Simulation summary

α-Al2O3, defect pair of an interstitial H atom and substitutional Si on the Al site by HSE06 → (+2/0) transition level above the valence band 5.03 eV, (+2/0) transition level below the conduction band 3.07 eV, (0/-1) acceptor level above the valence band 6.45 eV, (0/-1) acceptor level below the conduction band 1.65 eV
α-Li3BO3, substitutional F on the O site, site 4e at 0.47 0.14 0.4 by r²SCAN with HSE06 band edges → (+1/-1) transition level above the valence band 5.10 eV, (+1/-1) transition level below the conduction band 2.17 eV
CdS (P63mc), interstitial H by r²SCAN+rVV10 with HSE06 band edges → (+1/-1) transition level above the valence band 1.95 eV, (+1/-1) transition level below the conduction band 0.24 eV
Li4Ca(BO3)2 (Pnnm), interstitial H atom by HSE06 → (+1/-1) transition level above the valence band 3.87 eV, (+1/-1) transition level below the conduction band 2.82 eV
NaBaPdH3 (P63/mmc), Na monovacancy by HSE06 (remark: further charges may be stable) → (+1/-1) transition level above the valence band 0.61 eV, (+1/-1) transition level below the conduction band 1.74 eV
AgCd2GaSe4 (I-42m), Cd-on-Ag antisite by HSE06 (remark: further charges may be stable) → (+1/0) donor level above the valence band 1.43 eV, (+1/0) donor level below the conduction band 0.01 eV
Ba4Nb2TeO12 (R3m), interstitial H atom by r²SCAN with HSE06 band edges → (+1/-1) transition level above the valence band 2.78 eV, (+1/-1) transition level below the conduction band 1.66 eV
wurtzite ZnO (P63mc), O self-interstitial by HSE06 (remark: further charges may be stable) → (+1/0) donor level above the valence band 0.60 eV, (+1/0) donor level below the conduction band 1.93 eV
beta-Ga2Se3, Ga monovacancy, site 4a at 0 0.09 0 by HSE06 (remark: further charges may be stable) → (+1/-1) transition level above the valence band 0.45 eV, (+1/-1) transition level below the conduction band 1.66 eV, (-1/-2) double acceptor level above the valence band 1.75 eV, (-1/-2) double acceptor level below the conduction band 0.36 eV, (-2/-3) triple acceptor level above the valence band 1.82 eV, (-2/-3) triple acceptor level below the conduction band 0.28 eV
HgBeS2 (I-42d), S vacancy by DD-RSH-CAM → (+2/0) transition level above the valence band 1.37 eV, (+2/0) transition level below the conduction band 1.48 eV
Ruddlesden-Popper Sr2SnO4 (I4/mmm), O vacancy, site 4e at 0 0 0.16 by HSE06 (remark: further charges may be stable) → (+2/0) transition level above the valence band 2.88 eV, (+2/0) transition level below the conduction band 1.62 eV
chalcopyrite BeSiN2 (I-42d), N self-interstitial by r²SCAN with HSE06 band edges (remark: further charges may be stable) → (+3/+2) triple donor level above the valence band 0.11 eV, (+3/+2) triple donor level below the conduction band 4.76 eV, (+2/+1) double donor level above the valence band 0.96 eV, (+2/+1) double donor level below the conduction band 3.91 eV, (+1/0) donor level above the valence band 2.52 eV, (+1/0) donor level below the conduction band 2.35 eV